According to PBE, monoclinic In2Hf2O7 (C2/m) has a unit cell volume (Z = 2) of 341.6 Å³.
At the r2SCANh level, Ruddlesden-Popper Ba2SnO4 shows a unit cell volume of 228.5 Å³ and a number of formula units Z of 2.
According to r2SCAN+rVV10, TaNb6Pd (I4/mmm) has a cell volume (16 atoms) of 279.7 Å³.
According to PBE+D3(BJ), trigonal MoSSe (P-3m1) has a volume of the unit cell (6 atoms) of 110.9 Å³.
At the MS-PBEl level, LaNi (R-3m) shows a unit cell volume (hexagonal axes, Z = 6) of 312.7 Å³.
According to PBEsol, BaAgTeF (P4/nmm) has a conventional cell volume (8 atoms) of 190.5 Å³.
According to PBE+U, CsTlMnCl6 (F-43m) has a volume of the conventional unit cell (36 atoms) of 1135 Å³ and a volume per atom of 31.52 Å³.
According to r2SCAN+rVV10, tetragonal LiCu2SbS4 (I-4) has a unit-cell volume of 314.4 Å³ and a number of atoms in the cell of 16.
According to r²SCAN, monoclinic SrRh2As2 (P21/c) has a cell volume V of 404.0 Å³, a number of formula units Z of 4 and a volume per atom of 20.20 Å³.
At the PBEsol+D3 level, tetragonal Al2NP (P-4m2) shows a unit cell volume of 58.62 Å³ and a number of formula units Z of 1.
At the r2SCAN+U level, orthorhombic InVO3 (Pbcm) shows a cell volume V (Z = 4) of 351.8 Å³.
According to r²SCAN, orthorhombic BaSrZrPbO6 (Pmm2) has a unit-cell volume (Z = 1) of 149.6 Å³.
According to r²SCAN, triclinic GdB3O6 (P-1) has a unit-cell volume (Z = 2) of 228.2 Å³ and a volume per atom of 11.41 Å³.
According to CHGNet 0.3.0 (machine-learned potential), orthorhombic PbSnO3 (Amm2) has a conventional cell volume of 143.5 Å³ and a number of atoms in the cell of 10.
According to PBEsol, HgFe (P4/mmm) (remark: not the ground state) has a volume of the unit cell of 31.80 Å³ and a number of atoms in the cell of 2.
According to r2SCAN+rVV10, orthorhombic ScNbF8 (Amm2) has a volume of the conventional unit cell (20 atoms) of 231.7 Å³ and a volume per atom of 11.58 Å³.